Simulation summary

When SnF4(001) deposited on Ga2AsP(001) [zincblende (100)] is calculated with r2SCAN+rVV10 with HSE06 band edges, the VBO (SnF4 relative to Ga2AsP) is -6.07 eV and the CBO (SnF4 relative to Ga2AsP) is -2.29 eV.
When Al2Au3Cu (C2/m, monoclinic) is calculated with r2SCAN meta-GGA, the Cu 3d partial density of states at the Fermi level per eV per Cu atom is 0.14, the Au 5d partial density of states at the Fermi level per eV per Au atom is 0.061 and the Al 3p partial density of states at the Fermi level per eV per Al atom is 0.29.
We ran BEEF-vdW on C24H12Cl4N4O2S8 (P-1, triclinic) (at 3 GPa) and found that its average DOS within approximately ±0.4 eV of the Fermi level is 0.071 states/eV per atom.
We ran r2SCAN+SOC on PdVTi (P4/nmm, tetragonal) and found that its orbital moment of V for c-axis magnetisation is -0.008 Bohr magnetons.
When RbPdRu2O8 (C2/m) is calculated with r2SCAN shifted to the HSE06 gap, the long-wavelength refractive index is 3.47, the ε_inf is 12.0, the refractive index at 589 nm is 2.49, the optical anisotropy Δn in the long-wavelength limit is 1.107, the birefringence at 589 nm is 1.079 and the E_onset (direct absorption, α = 1/μm) is 1.19 eV.
When Gd2Tl (P63/mmc) is calculated with r2SCAN meta-GGA, the N(EF) with SOC is 0.84 per eV per atom.
We ran r2SCAN+rVV10 on ScAmSb (P4/nmm, tetragonal) and found that its Sc–Sb nearest-neighbor distance is 3.00 Å and its Am–Sb nearest-neighbor distance is 3.26 Å.
When AlCo2Nb2 (P4/mbm, tetragonal) is calculated with r2SCAN meta-GGA, the optical dielectric constant (real part, 633 nm) is 5.9 and the imaginary permittivity ε″ at 633 nm is 36.
We ran r2SCAN meta-GGA on Fe8MgSc3 (R3m, rhombohedral) and found that its modulus of rigidity is 63.1 GPa, its modulus of elasticity is 160 GPa, its negative ratio of transverse to axial strain is 0.27, its theoretical density is 5.74 g/cm³, its bulk modulus is 114 GPa and its A^U is 0.29.
We ran r2SCAN+rVV10 on In8As7P (100) (F-43m, cubic) (top layer a half layer of In, then As3P, from the bulk band edges) and found that its E_vac − E_VBM is 4.79 eV.
We ran r2SCAN+SOC on Zr7Cu4S16 (R3m, rhombohedral) and found that its SOC-corrected r2SCAN band gap is 0.44 eV.
We ran r2SCAN+rVV10 shifted to the HSE06 gap on HgRbSbSe3 (P21/c, monoclinic) and found that its computed excess of the optical onset over the energy gap is 0.54 eV, its E_onset (direct absorption, α = 10/μm) is 2.70 eV, its α_direct at λ = 589 nm is 0.00 per μm and its η_max of an ideal 0.5 μm thick solar cell (direct transitions only) is 12.2 %.
We ran MACE-MPA-0+D3(BJ) (machine-learned potential) on SnCuO2 (C2/m, monoclinic) (-4.5% biaxial strain in the (010) plane) and found that its ΔE vs. the undeformed cell is 19.48 meV per atom and its half-trace of the in-plane stress tensor (compression negative) is -4.325 GPa.
When Ba6Ni5O15 (R32) is calculated with HSE06 hybrid DFT, the computed minimum direct band gap is 2.53 eV.
When C30H32N2O2 (P-1, triclinic) (at 2 GPa) is calculated with HSE06+D3(BJ) (remark: doubtful: the cell isn't fully relaxed), the computed band gap is 1.36 eV.
When WZr3Sc4N8 (R-3m, rhombohedral) is calculated with DFT (PBEsol), the bulk modulus is 254 GPa.
We ran r2SCAN+rVV10 on Sn4Se3S3 (P2/m, monoclinic) and found that its theoretical density is 5.461 g/cm³, its average nearest-neighbor distance ⟨dNN⟩ is 2.684 Å, its lattice parameter a is 6.789 Å, its b-axis length is 3.923 Å, its lattice parameter c is 9.472 Å and its angle between the a and c axes of the conventional cell is 103.1 degrees.
We ran r2SCAN meta-GGA on Ni2AlZr2N5 (Pm) and found that its theoretical density is 5.01 g/cm³, its E_hull (compound itself excluded from the hull) is 118 meV per atom, its atomisation energy per atom is 5.88 eV/atom and its DOS at the Fermi level is 0.27 per eV per atom.
We ran r2SCAN+rVV10 on SnZnAsP (Cc, monoclinic) and found that its magnetization M is 0.00 μB/atom.
We ran r2SCAN meta-GGA on UY3Na3S8 (R-3m, rhombohedral) and found that its energy above the convex hull is 18 meV per atom, its atomisation energy per atom is 5.04 eV/atom, its theoretical density is 3.76 g/cm³ and its E_form (SOC) is -2.064 eV/atom.
We ran r2SCAN meta-GGA on ZnPd12Mg3 (P4/mmm, tetragonal) and found that its D(EF) is 0.95 per eV per atom.
We ran r2SCAN meta-GGA on Nb3GeN (Cmcm, orthorhombic) and found that its bulk modulus is 225 GPa.
We ran r2SCAN meta-GGA on Zn2NiPd3 (P4/mmm, tetragonal) and found that its magnetization M is 0.16 μB/atom.
We ran HSE06 hybrid DFT on Ba2HfSe4 (I4/mmm) and found that its computed direct gap Eg,dir is 1.381 eV.